Simulation summary

1. GeMoO4 (C2/m): HSE06 magnetic moment per formula unit 0.00 μB
2. Ac-Ag-Al compound Ac2AgAl (Fm-3m): r2SCAN magnetic moment 0.00 μB per formula unit
3. gallium titanium ruthenium fluoride Ga7Ti8RuF48 (P-1): HSE06 magnetic moment per formula unit 7.00 μB
4. hafnium zirconium chromium nitride HfZrCrN3 (I4mm): HSE06 (remark: another spin order may be lower) total magnetization per formula unit 3.10 μ_B
5. yttrium tungsten oxide Y2WO6 (P212121): r2SCAN+rVV10 net moment 0.00 μB/formula unit
6. PbSc7In7ZrF48 (P1): r2SCAN0 magnetic moment 0.00 μB/formula unit
7. Co-Al-Fe compound Co4AlFe3 (Im-3m): PBE total spin moment per formula unit 14.18 μB
8. calcium tin iodide CaSn3I8 (R-3m): r2SCAN+rVV10 total magnetic moment 0.00 μB per formula unit
9. LiPbCu15Zn7Sn8S32 (P1): r2SCANh net magnetic moment 0.00 μB per formula unit
10. Zr5GeSb3 (Cmcm): r2SCAN total spin moment 0.00 μB/formula unit
11. terbium niobium oxide Tb3NbO7 (Amm2): PBE (remark: 4f moments left out) magnetic moment per formula unit 0.00 μB
12. FeB2SnO6 (P-1): PBE+U (remark: other calculations of this phase find no net moment) net magnetic moment 4.0 μB/formula unit
13. scandium oxide Sc4O (Cmce): r2SCAN magnetic moment per formula unit 2.52 μB
14. silver chromium oxide AgCrO2 (C2/m): LAK total spin moment 0.00 μB/formula unit
15. potassium sodium rhodium fluoride KNa2RhF8 (P2/m): r2SCAN net magnetic moment 0.61 μB/formula unit
16. K2CuOsO6 (I4/mmm): r2SCAN net magnetic moment 0.00 μB per formula unit
17. Zr4AsN4Br2 (R-3m): r2SCAN+D4 magnetic moment 0.00 μB per formula unit
18. Mg6GeSb (P4/nmm): r2SCAN magnetic moment 0.00 μB/formula unit
19. U-Au-Al compound UAu4Al (F-43m): PBEsol (remark: another spin order may be lower) net magnetic moment 2.85 μB per formula unit
20. Co-Pd compound CoPd (Cmmm): r2SCAN net magnetic moment 2.4 μB/formula unit
21. uranium oxide UO2 (Immm): r2SCAN total spin moment 0.00 μB per formula unit
22. La2RhIrB2 (P21): r2SCAN total spin moment per formula unit 0.00 μB
23. Cu2MnSnTeSe3 (Cm): r2SCAN+rVV10 net magnetic moment 0.00 μB per formula unit
24. NaIn(CO3)2 (C2/c): HSE06 total spin moment per formula unit 0.00 μB
25. Si4B4O7N4H2 (P-1): r2SCAN net magnetic moment 0.00 μB per formula unit
26. GeFe2O4 (Fd-3m): LDA (remark: other calculations of this phase find no net moment) magnetic moment 8.00 μB/formula unit
27. (C6H8O2)(Cl2) (P-1): r2SCAN+D4 net magnetic moment 0.00 μB per formula unit
28. CuGaSiSe4 (I-4): HSE06 total magnetic moment per formula unit 0.00 μB
29. BaGeTeO6 (P312): r2SCAN+rVV10 total spin moment per formula unit 0.00 μB
30. Hf-Co-Pt compound Hf2Co2Pt (P4/mbm): r2SCAN net magnetic moment 1.52 μB/formula unit
31. hafnium tantalum chromium nitride Hf3Ta2CrN6 (P3m1): sX-LDA (remark: another spin order may be lower) magnetic moment 2.70 μB/formula unit
32. GeSiB38As38 (P3): HSE06 total spin moment 0.00 μB per formula unit